[r2SCAN+rVV10] CaGa2Te4 in #66, temperature: 600 K: median vg of heat-carrying phonons along the direction of lowest κ = 1.3 km/s, median lifetime of the phonons responsible for heat conduction along the hardest heat-flow direction = 5.3 ps